{"compound": "rhombohedral V2ZnN", "space_group": "No. 166", "method": "PBEsol", "volume of the conventional unit cell (hexagonal axes, 12 atoms) [Å³]": 136.0}
{"compound": "monoclinic RaSr11V24O72", "space_group": "No. 6", "method": "r2SCAN", "unit cell volume (Z = 1) [Å³]": 1363}
{"compound": "Be2AsP7", "space_group": "P1", "method": "PET-OMAD-S (machine-learned potential)", "unit cell volume [Å³]": 169.6, "number of formula units Z": 1}
{"compound": "cubic lithium arsenide", "space_group": "No. 225", "method": "r2SCAN", "unit cell volume [Å³]": 225.0, "number of atoms in the cell": 16}